- cubic RbI(100) deposited on tetragonal Ga$_{2}$AsP(100) [zincblende (110)]: r2SCAN+rVV10 with HSE06 band edges valence band lineup (RbI measured from Ga$_{2}$AsP) -1.26 eV, conduction band lineup (RbI measured from Ga$_{2}$AsP) 1.58 eV
- Ba4SiGe (R-3m): LDA (remark: doubtful: it includes the strain energy of another functional's geometry) ΔH$_{f}$ -0.36 eV atom⁻¹
- Sr$_{3}$La (P6$_{3}$/mmc, No. 194): r2SCAN unsigned quadrupole coupling constant (QCC) of La 10.2 MHz, maximum lanthanum nuclear quadrupole resonance (NQR) frequency 2.19 MHz
- CoSbO$_{2}$(PO$_{4}$) (P2$_{1}$/c, No. 14): r2SCAN+U+rVV10 ΔH$_{f}$ -1.85 eV atom⁻¹
- 1L-BiOCl in contact with NbSe$_{2}$: r2SCAN+rVV10 unrelaxed W$_{sep}$ 0.230 J/m², vertical distance between the monolayer and the surface 3.284 Å, contact work function 5.766 eV, vacuum level change (sheet-covered minus bare surface) -0.047 eV
- NdAuPb (P6$_{3}$/mmc, No. 194): r2SCAN N(E$_{F}$) including spin-orbit coupling 0.36 per eV per atom
- Co$_{3}$Ni (I4/mmm, No. 139): PBEsol+DMFT at 600 K with a fixed double counting, paramagnetic paramagnetic DMFT band gap 0.0 eV, effective mass enhancement from dynamical mean-field theory 2.35, linear specific-heat coefficient γ (DMFT, per f.u.) 70.9 mJ/(mol K²), largest unscreened (instantaneous) local moment along one axis within DMFT 1.65 μB, largest screened local moment along one axis from paramagnetic DMFT 0.90 μB
- Ag$_{5}$ZnSb (P4/mmm, No. 123): r2SCAN ΔH$_{f}$ 0.09 eV atom⁻¹
- Sb$_{2}$Se$_{2}$Te (R3m, No. 160), +1.2% [11$\bar{2}$0]/[0001] shear strain: rev-vdW-DF2 calculated energy band gap 0.30 eV
- MgIn2Br3Cl (Immm): r2SCAN+rVV10 shifted to the HSE06 gap refractive index at 589 nm for light polarized along a 2.26, refractive index at 589 nm for light polarized along b 2.22, refractive index n$_{c}$ at 589 nm 2.26
- C$_{10}$H$_{20}$MnO$_{12}$ (P$\bar{1}$, No. 2): r2SCAN+U+rVV10 hole eff. mass (8° from a) 2.7 m0, effective hole mass at 19 degrees from the direction perpendicular to the a–c plane 6.7 m0
- HfVCr$_{4}$ (F$\bar{4}$3m, No. 216): r2SCAN N(E$_{F}$) including spin-orbit coupling 0.58 per eV per atom, SOC-corrected cohesive energy 3.93 eV atom⁻¹
- La$_{3}$O$_{2}$F$_{5}$ (Pnma, No. 62): HSE06 calculated energy band gap 7.02 eV
- Sr$_{12}$Ag$_{6}$In (Im$\bar{3}$, No. 204): r2SCAN σ$_{abs}$/V for a small spherical nanoparticle in water at λ = 400–700 nm 39 μm²/μm³, σ$_{abs}$/V for a small spherical nanoparticle in water at λ = 700–1350 nm 8.5 μm²/μm³
- ordered PdSn$_{0.5}$Ge$_{0.5}$ (P2$_{1}$/c, No. 14): r2SCAN N(E$_{F}$) including spin-orbit coupling 0.30 per eV per atom
- BaAlF5 (P21/c): r2SCAN shifted to the HSE06 gap E$_{onset}$ (direct absorption, α = 1/μm) 9.97 eV, calculated absorption onset relative to the band gap 0.29 eV, E$_{onset}$ (direct absorption, α = 10/μm) 10.81 eV, coefficient of direct absorption for 589 nm light 0.00 per μm, η$_{max}$ of an ideal 0.5 μm thick solar cell (direct transitions only) 0.0 %